DFT results

At the r2SCAN level, Cu₂Ga₂Al intermetallic in #59 shows an orbital-resolved DOS at EF for Cu 3d (eV⁻¹ per Cu atom) of 0.071, an orbital-resolved DOS at EF for Ga 4s (eV⁻¹ per Ga atom) of 0.080, an orbital-resolved DOS at EF for Ga 4p (eV⁻¹ per Ga atom) of 0.18 and an orbital-resolved DOS at EF for Al 3p (eV⁻¹ per Al atom) of 0.15.
According to r2SCAN, SrAu2Si2 in I4/mmm has an orbital-resolved DOS at EF for Sr 4d (eV⁻¹ per Sr atom) of 0.40, an orbital-resolved DOS at EF for Au 5d (eV⁻¹ per Au atom) of 0.12 and an orbital-resolved DOS at EF for Si 3p (eV⁻¹ per Si atom) of 0.42.